First-principles data

When Ba2IrCu intermetallic (R3m, rhombohedral) is calculated with PBEsol, the conventional cell volume (hexagonal axes, 12 atoms) is 401.8 Å³.

When BiIn2SbTe6 (Cm, monoclinic) is calculated with HSE06+D3(BJ), the conventional cell volume (Z = 2) is 607.1 Å³.

When Au2AsPO8 (C2) is calculated with PBEsol, the conventional cell volume (Z = 2) is 361.9 Å³.

We ran LDA on the sodium aluminum lead oxide NaAlPb2O6 (R3, rhombohedral) and found that its conventional cell volume (hexagonal axes, 30 atoms) is 354.7 Å³.

When the tungsten cobalt nickel silicide W2CoNi2Si4 (P3m1, trigonal) is calculated with PBEsol, the conventional cell volume is 124.2 Å³ and the number of atoms in the cell is 9.

We ran r2SCAN on Ti3Pt2Al intermetallic (P4/mmm, tetragonal) and found that its conventional cell volume is 93.18 Å³, its number of formula units Z is 1 and its volume per atom is 15.53 Å³.

When the tantalum niobium selenide TaNbSe5 (Pm, monoclinic) is calculated with r2SCAN, the conventional cell volume is 199.1 Å³ and the number of atoms in the cell is 7.

We ran rVV10 on C6H8Al2O4 (P-1) and found that its conventional cell volume is 196.3 Å³ and its number of formula units Z is 1.

We ran r2SCAN on VRu2Be intermetallic (Fm-3m, cubic) and found that its conventional cell volume is 193.8 Å³ and its number of formula units Z is 4.

We ran HSE06 on Na2MoO4 (Fddd) and found that its conventional cell volume (56 atoms) is 860.2 Å³.

When TiWC (P3m1) is calculated with r2SCAN, the conventional cell volume is 37.48 Å³ and the number of atoms in the cell is 3.

When BaMnGe (P4/nmm) is calculated with LDA (remark: doubtful: this method may have relaxed the cell to another structure than the given one), the conventional cell volume is 155.7 Å³ and the number of atoms in the cell is 6.

We ran PBEsol on the sodium strontium rhodium oxide NaSr2RhO6 (P2_1/c, monoclinic) and found that its conventional cell volume is 263.0 Å³, its number of formula units Z is 2 and its volume per atom is 13.15 Å³.

We ran r2SCAN on PrPd2In7 intermetallic (I4/mmm, tetragonal) and found that its conventional cell volume (20 atoms) is 469.0 Å³.

When PbSn2ZnSe2S2 (Cm, monoclinic) is calculated with PBEsol, the conventional cell volume (Z = 2) is 409.2 Å³.

We ran r²SCAN+rVV10 on TlTeSe2 (P-1) and found that its conventional cell volume is 244.3 Å³ and its number of atoms in the cell is 8.

When Ta4Mo5 intermetallic (Fmmm, orthorhombic) is calculated with PBEsol, the conventional cell volume (Z = 4) is 584.6 Å³ and the volume per atom is 16.24 Å³.

When Pb3TaPO8 (R3m, rhombohedral) is calculated with rev-vdW-DF2, the conventional cell volume (hexagonal axes) is 586.7 Å³ and the number of formula units Z is 3.

When iron(II) fluoride (FeF2) (C2/m, monoclinic) is calculated with r²SCAN+U, the conventional cell volume (Z = 2) is 77.16 Å³.

We ran r²SCAN+U on Ca2AlWO6 (P21/c) and found that its conventional cell volume is 219.6 Å³ and its number of atoms in the cell is 20.

When rubidium sesquioxide (Rb4(O2)3) (P1, triclinic) is calculated with r²SCAN+rVV10, the conventional cell volume (Z = 2) is 378.8 Å³.

When CdSb2PbO6 (R3, rhombohedral) is calculated with PBEsol, the conventional cell volume (hexagonal axes, 30 atoms) is 471.5 Å³.

When gamma-lithium metaborate is calculated with WC, the conventional cell volume (Z = 4) is 116.2 Å³.

We ran PBEsol on PdIrGeSi (P4mm, tetragonal) and found that its conventional cell volume (Z = 1) is 58.36 Å³ and its volume per atom is 14.59 Å³.